r2SCAN+rVV10 run on C₂₄H₁₆CoN₁₀Se₂ in P-1, No. 2 finished: electric field gradient (EFG) Vzz at cobalt nuclei = -12.3 ×10²¹ V/m², quadrupole asymmetry parameter for cobalt = 0.44, Co quadrupolar coupling constant CQ (absolute value) = 125 MHz, highest-frequency Co NQR line = 26.3 MHz, electric field gradient (EFG) Vzz at selenium nuclei = 54.6 ×10²¹ V/m², quadrupole asymmetry parameter for selenium = 0.05
r2SCAN+rVV10 run on CdS in Pmmn, No. 59, T/K = 300 finished: Λ_median of heat-carrying phonons = 26 nm, median speed of heat-carrying phonons = 1.4 km s⁻¹, median τ of heat-carrying phonons = 17 ps
r2SCAN run on AlTiAu₂ in Fm-3m, No. 225, neutral Vac_Ti center, Ti-rich finished: formation energy without structural relaxation = 1.00 eV, total moment difference (final − initial) = 0.0 Bohr magnetons
r2SCAN+rVV10 run on KAl2(PO4)2F·4H2O in Pba2 finished: one-dimensional rms displacement of K atoms at 0 K = 0.063 angstrom, one-dimensional rms displacement of Al atoms at 0 K = 0.045 angstrom, one-dimensional rms displacement of H atoms at 0 K = 0.133 angstrom, one-dimensional rms displacement of P atoms at 0 K = 0.040 angstrom, one-dimensional rms displacement of O atoms at 0 K = 0.060 angstrom, one-dimensional rms displacement of F atoms at 0 K = 0.057 angstrom